Simulation summary

1. melt-quenched amorphous Zr0.35Al0.27Ti0.21Si0.17O1.86: r²SCAN+rVV10 (remark: a learned potential made the glass) volumetric mass density 4.007 g/cm^3, modulus of elasticity in tension 117.351 GPa, average cation coordination 5.259, average bond length 1.943 angstrom, formation energy per atom (E_form) -3.327 eV atom⁻¹
2. Ti2RuNi2Si5 (space group P4/mmm, #123): DFT (PBEsol) formation energy per atom -0.5 eV atom⁻¹
3. Cs2InBr5 (space group P4/mmm, #123): PET-MAD-S 1.6 (machine-learned potential) elastic modulus C44 4.06 GPa, ν_VRH 0.299, polycrystalline longitudinal elastic wave velocity vl 2.190 km/s, transverse acoustic velocity vT in polycrystalline form 1.172 km/s, Debye temperature from elastic wave velocities 113.0 K
4. melt-quenched amorphous S0.48Te0.27Ge0.2Sb0.05: r²SCAN+rVV10 (remark: a learned potential made the glass) site-averaged Ge Born charge 2.70 e, site-averaged S Born charge -1.48 e, site-averaged Sb Born charge 2.55 e, site-averaged Te Born charge 0.15 e
5. Ca3NiTiO6 (space group R-3c): r²SCAN+U formation energy per atom -2.9 eV atom⁻¹
6. Sc4GeO8 (space group C2/m, #12): DFT-LDA (remark: doubtful) orientationally averaged effective hole mass (harmonic average) 6.830 mₑ
7. HfPd3 (space group Pm-3m, #221): DFT (PBEsol) room-temperature resistivity 13 μΩ cm
8. molybdenum ditelluride (space group R-3m, #166): r²SCAN+rVV10 shear modulus 23 GPa, modulus of elasticity in tension 57 GPa
9. Ag2ZnIn2S5 (space group Cm, #8): AMSET without the carriers' screening of phonons (r²SCAN's bands fitted to HSE06's, with spin-orbit coupling) AMSET-calculated electron mobility μe at 900 K 59 cm² V⁻¹ s⁻¹, AMSET power factor at 900 K and optimal electron doping 4.8 μW/(cm K²), AMSET thermopower at n = 10¹⁹ cm⁻³ and T = 900 K -229 μV/K, zT_max (n-type, 900 K, assumed κ_lat) 0.34, AMSET electron mobility along the second-best axis at 900 K 60 cm² V⁻¹ s⁻¹, electron POP scattering rate at 900 K (undoped crystal) 131.1 per ps
10. Pb2Hf2ZrO8 (space group C2/m, #12), at a pressure of 10 GPa: WC (remark: doubtful) effective mass of electrons 1.09 mₑ
11. disodium hydrogen phosphate (space group P2_1/c, #14), temperature: 300 K: r2SCAN meta-GGA κ_lat (a axis) 1.1 W/m-K, LTC along the b-axis 2.0 W/m-K, lattice thermal conductivity along [001] 1.2 W/m-K
12. Ga2Te3 (space group Cc): r²SCAN+rVV10 and r²SCAN Frohlich constant for electrons 0.350, polaronic binding energy of a conduction electron 6.7 meV, electron polaron effective mass 0.26 mₑ, hole Fröhlich parameter αh 0.407, polaron binding energy Ep (holes) 8.1 meV
13. Rb3PaPo4 (space group Cmmm, #65): r²SCAN+rVV10 V/N 45 Å3/atom
14. TbErW2N6 (space group C2/c, #15): r²SCAN shifted to the HSE06 gap refractive index for 589 nm light polarised at an angle of 29° to the a-axis 2.65, RI at 589 nm (along b) 2.70, index of refraction at 589 nm for light polarized 50° from the c-axis 2.77
15. Sn6AsTe3Se2 (space group C2/m): r²SCAN+rVV10 interband contribution to ε2 at 3 eV 17, interband contribution to ε2 at 5 eV 3.2
16. Ru5Si3 (100) (Pbam)/ZrO2 (001) (P4_2/nmc) interface: r²SCAN+rVV10 (remark: this method failed a lab check: work of separation) work of interfacial separation 1.64 J/m^2